First-principles data

Q: What does the Bethe-Salpeter equation (on r2SCAN's bands, from G0W0's gap) give for GaAlH4SeSBrCl5 (space group P1) (gap: G0W0)?
A: The calculated optical gap (first bright exciton, based on the G₀W₀ band gap) is 5.52 eV.